DFT results

monoclinic MgHgS2 (P21/m) by rev-vdW-DF2 => unit cell volume 201.9 Å³, number of formula units Z 2
stishovite (silicon(IV) oxide) by DFT (LDA) => unit cell volume 46.31 Å³, number of formula units Z 2
RhPt2Ni2Al5 (P4/mmm) by PET-OMat-S (machine-learned potential) => unit cell volume 134.2 Å³, number of atoms in the cell 10
ScHfBi2 (P-3m1) by r2SCAN+rVV10 => unit cell volume 106.8 Å³, number of formula units Z 1
rhombohedral RhMg (R-3m) by MS1 => unit cell volume (hexagonal axes, Z = 3) 88.55 Å³
rhombohedral CaCuZn2 (R3m) by WC => unit cell volume (hexagonal axes) 230.5 Å³, number of formula units Z 3, volume per atom 19.21 Å³
2H-stannic sulfide (P-3m1) by DFT (LDA) => unit cell volume (3 atoms) 65.17 Å³
monoclinic CdPb5Se6 (C2/m) by DFT-r2SCAN => unit cell volume (24 atoms) 681.7 Å³
Lu3Ni2Au (P4/mmm) by HISS => unit cell volume 115.5 Å³, number of formula units Z 1
orthorhombic TaNb5As2P4 (Imm2) by DFT-PBEsol => unit cell volume 385.6 Å³, number of atoms in the cell 24
hexagonal MgMoAl2B8 (P6/mmm) by DFT-r2SCAN => unit cell volume 104.4 Å³, number of atoms in the cell 12, volume per atom 8.700 Å³
fluorite TiO2 (Fm-3m) by SevenNet-l3i5 (machine-learned potential) => unit cell volume 113.3 Å³, number of atoms in the cell 12
K2CrReO6 (Fm-3m) by r2SCAN+U => unit cell volume (40 atoms) 464.4 Å³
orthorhombic Li2IrTeSe5 (P212121) by DFT-r2SCAN => unit cell volume (36 atoms) 763.9 Å³
monoclinic InIrSe3 (C2) by r2SCAN+rVV10 => unit cell volume 473.0 Å³, number of atoms in the cell 20, volume per atom 23.65 Å³
tetragonal Mg14CuCoO16 (P4/mmm) by PET-OMat-S (machine-learned potential) => unit cell volume (Z = 1) 309.6 Å³
orthorhombic Cs2Sr3Ti4O11F2 (Amm2) by r2SCAN+rVV10 => unit cell volume (Z = 4) 1199 Å³
monoclinic Sr4MgZnSb4 (Cm) by DFT-HSE06 => unit cell volume 666.3 Å³, number of formula units Z 2
Cs3Na2Au3S4 (P2/m) by r2SCAN+rVV10 => unit cell volume (Z = 1) 372.6 Å³, volume per atom 31.05 Å³
trigonal Sn3S2Se4 (P3m1) by r2SCAN+rVV10 => unit cell volume 227.0 Å³, number of formula units Z 1, volume per atom 25.22 Å³
orthorhombic VPd (Pmma) by HISS => unit cell volume (Z = 2) 55.78 Å³, volume per atom 13.94 Å³
tetragonal CrCuAl2 (P4/mmm) by DFT-r2SCAN => unit cell volume 54.24 Å³, number of formula units Z 1, volume per atom 13.56 Å³
ScInTe2 (R-3m) by SG4 => unit cell volume (hexagonal axes) 343.1 Å³, number of formula units Z 3, volume per atom 28.59 Å³
trigonal RuCuCo (P3m1) by MACE-MPA-0 (machine-learned potential) => unit cell volume 37.36 Å³, number of formula units Z 1